DFT results

Q: What does DFT-r2SCAN give for TcFeCa2O6 (space group P2_1/c)?
A: The cell volume V (Z = 2) is 224.4 Å³ and the volume per atom is 11.22 Å³.

Task: estimate the DFT-r2SCAN result for WAgSr2O6 (space group C2/m).
Answer: cell volume V 275.8 Å³, number of formula units Z 2 and volume per atom 13.79 Å³

Q: What does r²SCAN+rVV10 give for ThGeS (space group P4/nmm)?
A: The cell volume V is 134.2 Å³ and the number of atoms in the cell is 6.

Task: estimate the DFT (LDA) result for AlCu5Hf (space group P4/mmm).
Answer: cell volume V 96.14 Å³, number of formula units Z 1 and volume per atom 13.73 Å³